[r²SCAN] BaAl₂SnO₆ (P4/mmm): volume of the conventional unit cell = 106.6 Å³, number of atoms in the cell = 10, volume per atom = 10.66 Å³